First-principles data

According to r²SCAN with spin–orbit coupling, TaSiAs (space group P4/nmm) (remark: The undoped crystal's own electrons and holes change the coefficient by 10 μV/K or more up to 10²¹ per cm³ at 300 K, up to 10²¹ at 600 K and up to 10²¹ at 900 K, and the second set's often at heavier doping and lower temperature too. Those values hang on the overlap, and on giving electrons and holes the same relaxation time. r2SCAN can close a real gap. HSE06 gives these bands no gap) has a undoped Seebeck coefficient (a, 300 K) of 17 μV/K, a undoped Seebeck coefficient (a, 600 K) of 14 μV/K, a undoped Seebeck coefficient (a, 900 K) of 14 μV/K, a undoped Seebeck coefficient (c, 300 K) of -18 μV/K, a undoped Seebeck coefficient (c, 600 K) of -28 μV/K and a undoped Seebeck coefficient (c, 900 K) of -29 μV/K. At the r²SCAN with spin–orbit coupling level, YSbS3 (space group P2_1/m) (remark: The undoped crystal's own electrons and holes change the coefficient by 10 μV/K or more up to 10¹⁸ per cm³ at 900 K, and the second set's often at heavier doping and lower temperature too. Those values hang on the gap, and on giving electrons and holes the same relaxation time. r2SCAN usually makes a gap too narrow. HSE06 gives these bands a gap of 1.36 eV) shows a undoped Seebeck coefficient (600 K) of -31 μV/K and a undoped Seebeck coefficient (900 K) of -64 μV/K. According to r²SCAN with spin–orbit coupling, Ca2Zn2As3 (space group C2/m) (remark: The undoped crystal's own electrons and holes change the coefficient by 10 μV/K or more up to 10¹⁸ per cm³ at 600 K and up to 10¹⁹ at 900 K, and the second set's often at heavier doping and lower temperature too. Those values hang on the gap, and on giving electrons and holes the same relaxation time. r2SCAN usually makes a gap too narrow. HSE06 gives these bands a gap of 0.80 eV) has a undoped Seebeck coefficient (best conducting, 300 K) of 167 μV/K, a undoped Seebeck coefficient (best conducting, 600 K) of 146 μV/K, a undoped Seebeck coefficient (best conducting, 900 K) of 147 μV/K, a undoped Seebeck coefficient (second, 300 K) of -437 μV/K, a undoped Seebeck coefficient (second, 600 K) of -193 μV/K and a undoped Seebeck coefficient (second, 900 K) of -101 μV/K. At the HSE06 with spin–orbit coupling level, AgCuHgSnS4 (space group I-4) shows a undoped Seebeck coefficient (a, 600 K) of -412 μV/K, a undoped Seebeck coefficient (a, 900 K) of -256 μV/K, a undoped Seebeck coefficient (c, 600 K) of -420 μV/K and a undoped Seebeck coefficient (c, 900 K) of -265 μV/K. At the r²SCAN with spin–orbit coupling level, In2AlN3 (space group Cmc2_1) shows a undoped Seebeck coefficient (a, 900 K) of -616 μV/K, a undoped Seebeck coefficient (b, 900 K) of -604 μV/K and a undoped Seebeck coefficient (c, 900 K) of -628 μV/K. According to r²SCAN with spin–orbit coupling, ZnInGaTe2Se2 (space group C2) has a undoped Seebeck coefficient (600 K) of -396 μV/K and a undoped Seebeck coefficient (900 K) of -329 μV/K. According to r²SCAN with spin–orbit coupling, Ag2CdSnSe2S2 (space group Fmm2) (remark: The undoped crystal's own electrons and holes change the coefficient by 10 μV/K or more up to 10¹⁹ per cm³ at 600 K and up to 10²⁰ at 900 K, and the second set's often at heavier doping and lower temperature too. Those values, of which some even have their sign reversed, hang on the gap, and on giving electrons and holes the same relaxation time. r2SCAN usually makes a gap too narrow. HSE06 gives these bands a gap of 0.91 eV) has a undoped Seebeck coefficient (c, 300 K) of -454 μV/K, a undoped Seebeck coefficient (c, 600 K) of -247 μV/K and a undoped Seebeck coefficient (c, 900 K) of -181 μV/K. At the r²SCAN with spin–orbit coupling level, Ba4YCuW2O12 (space group P4/mmm) (remark: The undoped crystal's own electrons and holes change the coefficient by 10 μV/K or more up to 10²⁰ per cm³ at 300 K, up to 10²¹ at 600 K and up to 10²¹ at 900 K, and the second set's often at heavier doping and lower temperature too. Those values, of which some even have their sign reversed, hang on the gap, and on giving electrons and holes the same relaxation time. r2SCAN usually makes a gap too narrow. HSE06 gives these bands a gap of 1.37 eV) shows a undoped Seebeck coefficient (300 K) of -83 μV/K, a undoped Seebeck coefficient (600 K) of -58 μV/K and a undoped Seebeck coefficient (900 K) of -55 μV/K. According to HSE06 with spin–orbit coupling, YAgSe2 (space group P-421m) has a undoped Seebeck coefficient (c, 900 K) of -294 μV/K. According to r²SCAN with spin–orbit coupling, TeSe3O (space group P1) (remark: The undoped crystal's own electrons and holes change the coefficient by 10 μV/K or more up to 10¹⁸ per cm³ at 900 K, and the second set's often at heavier doping and lower temperature too. Those values hang on the gap, and on giving electrons and holes the same relaxation time. r2SCAN usually makes a gap too narrow. HSE06 gives these bands a gap of 1.70 eV) has a undoped Seebeck coefficient (best conducting, 600 K) of 731 μV/K, a undoped Seebeck coefficient (best conducting, 900 K) of 508 μV/K, a undoped Seebeck coefficient (second, 600 K) of -105 μV/K and a undoped Seebeck coefficient (second, 900 K) of -68 μV/K. At the HSE06 with spin–orbit coupling level, Si2Te (space group Cmcm) shows a undoped Seebeck coefficient (300 K) of -21 μV/K, a undoped Seebeck coefficient (600 K) of -16 μV/K and a undoped Seebeck coefficient (900 K) of -22 μV/K. At the r²SCAN with spin–orbit coupling level, Ba4ZrN4 (space group P-1) (remark: The undoped crystal's own electrons and holes change the coefficient by 10 μV/K or more up to 10¹⁸ per cm³ at 900 K, and the second set's often at heavier doping and lower temperature too. Those values hang on the gap, and on giving electrons and holes the same relaxation time. r2SCAN usually makes a gap too narrow) shows a undoped Seebeck coefficient (600 K) of -454 μV/K and a undoped Seebeck coefficient (900 K) of -420 μV/K. According to r²SCAN with spin–orbit coupling, GeRuS (space group Pmn2_1) (remark: The undoped crystal's own electrons and holes change the coefficient by 10 μV/K or more up to 10¹⁸ per cm³ at 600 K and up to 10¹⁹ at 900 K, and the second set's often at heavier doping and lower temperature too. Those values, of which some even have their sign reversed, hang on the gap, and on giving electrons and holes the same relaxation time. r2SCAN usually makes a gap too narrow. HSE06 gives these bands a gap of 1.34 eV) has a undoped Seebeck coefficient (600 K) of -55 μV/K and a undoped Seebeck coefficient (900 K) of -126 μV/K. At the HSE06 with spin–orbit coupling level, Ge4TeSe3 (space group Pmn2_1) shows a undoped Seebeck coefficient (600 K) of 260 μV/K and a undoped Seebeck coefficient (900 K) of 131 μV/K. At the r²SCAN with spin–orbit coupling level, ThGeSe (space group I4/mmm) (remark: The undoped crystal's own electrons and holes change the coefficient by 10 μV/K or more up to 10²¹ per cm³ at 300 K, up to 10²¹ at 600 K and up to 10²¹ at 900 K, and the second set's often at heavier doping and lower temperature too. Those values hang on the overlap, and on giving electrons and holes the same relaxation time. r2SCAN can close a real gap) shows a undoped Seebeck coefficient (300 K) of 46 μV/K and a undoped Seebeck coefficient (600 K) of 56 μV/K. According to HSE06 with spin–orbit coupling, BaPt2P3 (space group P2_1/c) has a undoped Seebeck coefficient (300 K) of 203 μV/K, a undoped Seebeck coefficient (600 K) of 88 μV/K and a undoped Seebeck coefficient (900 K) of 36 μV/K. According to r²SCAN with spin–orbit coupling, YMgGa (space group P-62m) (remark: The undoped crystal's own electrons and holes change the coefficient by 10 μV/K or more up to 10²⁰ per cm³ at 300 K, up to 10²¹ at 600 K and up to 10²¹ at 900 K, and the second set's often at heavier doping and lower temperature too. Those values, of which some even have their sign reversed, hang on the overlap, and on giving electrons and holes the same relaxation time. r2SCAN can close a real gap. HSE06 gives these bands no gap) has a undoped Seebeck coefficient (a, 300 K) of 0 μV/K, a undoped Seebeck coefficient (a, 600 K) of -17 μV/K, a undoped Seebeck coefficient (a, 900 K) of -32 μV/K, a undoped Seebeck coefficient (c, 300 K) of -26 μV/K, a undoped Seebeck coefficient (c, 600 K) of -39 μV/K and a undoped Seebeck coefficient (c, 900 K) of -28 μV/K. According to r²SCAN with spin–orbit coupling, BaAg2SiSe2S2 (space group C2) has a undoped Seebeck coefficient (best conducting, 600 K) of -272 μV/K, a undoped Seebeck coefficient (best conducting, 900 K) of -167 μV/K, a undoped Seebeck coefficient (second, 600 K) of -201 μV/K, a undoped Seebeck coefficient (second, 900 K) of -124 μV/K, a undoped Seebeck coefficient (third, 600 K) of -182 μV/K and a undoped Seebeck coefficient (third, 900 K) of -123 μV/K. At the r²SCAN with spin–orbit coupling level, Fe(C4H4N8)(SCN)2·2H2O (space group P-1) (remark: The undoped crystal's own electrons and holes change the coefficient by 10 μV/K or more up to 10¹⁹ per cm³ at 600 K and up to 10²⁰ at 900 K, and the second set's often at heavier doping and lower temperature too. Those values hang on the gap, and on giving electrons and holes the same relaxation time. r2SCAN usually makes a gap too narrow; The holes are so heavy that they may hop rather than move in bands, which the calculation assumes) shows a undoped Seebeck coefficient (best conducting, 600 K) of 286 μV/K, a undoped Seebeck coefficient (best conducting, 900 K) of 135 μV/K, a undoped Seebeck coefficient (second, 600 K) of -279 μV/K, a undoped Seebeck coefficient (second, 900 K) of -120 μV/K, a undoped Seebeck coefficient (third, 600 K) of -330 μV/K and a undoped Seebeck coefficient (third, 900 K) of -185 μV/K. At the r²SCAN with spin–orbit coupling level, Bi2Te2Se (space group P2_1/m) (remark: The undoped crystal's own electrons and holes change the coefficient by 10 μV/K or more up to 10¹⁹ per cm³ at 300 K, up to 10²⁰ at 600 K and up to 10²¹ at 900 K, and the second set's often at heavier doping and lower temperature too. Those values, of which some even have their sign reversed, hang on the gap, and on giving electrons and holes the same relaxation time. r2SCAN usually makes a gap too narrow. HSE06 gives these bands a gap of 0.17 eV) shows a undoped Seebeck coefficient (third, 300 K) of 37 μV/K, a undoped Seebeck coefficient (third, 600 K) of 23 μV/K and a undoped Seebeck coefficient (third, 900 K) of 47 μV/K. According to r²SCAN with spin–orbit coupling, YBiO4 (space group P2/c) (remark: The undoped crystal's own electrons and holes change the coefficient by 10 μV/K or more up to 10¹⁸ per cm³ at 900 K, and the second set's often at heavier doping and lower temperature too. Those values hang on the gap, and on giving electrons and holes the same relaxation time. r2SCAN usually makes a gap too narrow. HSE06 gives these bands a gap of 2.20 eV) has a undoped Seebeck coefficient (900 K) of -590 μV/K. At the r²SCAN with spin–orbit coupling level, BaCa2Bi2 (space group P-3m1) (remark: The undoped crystal's own electrons and holes change the coefficient by 10 μV/K or more up to 10¹⁸ per cm³ at 900 K, and the second set's often at heavier doping and lower temperature too. Those values hang on the gap, and on giving electrons and holes the same relaxation time. r2SCAN usually makes a gap too narrow. HSE06 gives these bands a gap of 1.18 eV) shows a undoped Seebeck coefficient (a, 600 K) of -613 μV/K, a undoped Seebeck coefficient (a, 900 K) of -450 μV/K, a undoped Seebeck coefficient (c, 600 K) of 4 μV/K and a undoped Seebeck coefficient (c, 900 K) of -190 μV/K. According to HSE06 with spin–orbit coupling, Al2SbP (space group I-42d) has a undoped Seebeck coefficient (900 K) of -339 μV/K. At the r²SCAN with spin–orbit coupling level, Be2Ge2AsP3 (space group C2) (remark: The undoped crystal's own electrons and holes change the coefficient by 10 μV/K or more up to 10¹⁸ per cm³ at 900 K, and the second set's often at heavier doping and lower temperature too. Those values hang on the gap, and on giving electrons and holes the same relaxation time. r2SCAN usually makes a gap too narrow. HSE06 gives these bands a gap of 1.44 eV) shows a undoped Seebeck coefficient (600 K) of 73 μV/K and a undoped Seebeck coefficient (900 K) of 73 μV/K. At the HSE06 with spin–orbit coupling level, In2AlSb3 (space group I-4m2) shows a undoped Seebeck coefficient (600 K) of -435 μV/K and a undoped Seebeck coefficient (900 K) of -305 μV/K. According to r²SCAN with spin–orbit coupling, copper germanium telluride (space group Imm2) (remark: The undoped crystal's own electrons and holes change the coefficient by 10 μV/K or more up to 10²¹ per cm³ at 300 K, up to 10²¹ at 600 K and up to 10²¹ at 900 K, and the second set's often at heavier doping and lower temperature too. Those values, of which some even have their sign reversed, hang on the overlap, and on giving electrons and holes the same relaxation time. r2SCAN can close a real gap) has a undoped Seebeck coefficient (300 K) of -1 μV/K, a undoped Seebeck coefficient (600 K) of -1 μV/K and a undoped Seebeck coefficient (900 K) of 1 μV/K. According to HSE06 hybrid DFT, Tb2SnS5 (space group Pbam) has a undoped Seebeck coefficient (a, 600 K) of -53 μV/K, a undoped Seebeck coefficient (a, 900 K) of -158 μV/K, a undoped Seebeck coefficient (b, 600 K) of -688 μV/K, a undoped Seebeck coefficient (b, 900 K) of -517 μV/K, a undoped Seebeck coefficient (c, 600 K) of -670 μV/K and a undoped Seebeck coefficient (c, 900 K) of -469 μV/K. According to HSE06 with spin–orbit coupling, SrZn2As2 (space group P-3m1) has a undoped Seebeck coefficient (600 K) of -359 μV/K and a undoped Seebeck coefficient (900 K) of -266 μV/K. At the r²SCAN with spin–orbit coupling level, chalcopyrite BeSiAs2 shows a undoped Seebeck coefficient (600 K) of -64 μV/K and a undoped Seebeck coefficient (900 K) of -34 μV/K. According to HSE06 with spin–orbit coupling, SrAg2GeS4 (space group I222) has a undoped Seebeck coefficient (900 K) of -189 μV/K. At the HSE06 with spin–orbit coupling level, Mo2Se3S (space group P3m1) shows a undoped Seebeck coefficient (600 K) of -186 μV/K and a undoped Seebeck coefficient (900 K) of -113 μV/K. At the HSE06 with spin–orbit coupling level, Ge2AsS2 (space group C2/m) shows a undoped Seebeck coefficient (best conducting, 300 K) of 6 μV/K, a undoped Seebeck coefficient (best conducting, 600 K) of 11 μV/K, a undoped Seebeck coefficient (best conducting, 900 K) of 16 μV/K, a undoped Seebeck coefficient (second, 300 K) of 4 μV/K, a undoped Seebeck coefficient (second, 600 K) of 7 μV/K and a undoped Seebeck coefficient (second, 900 K) of 10 μV/K.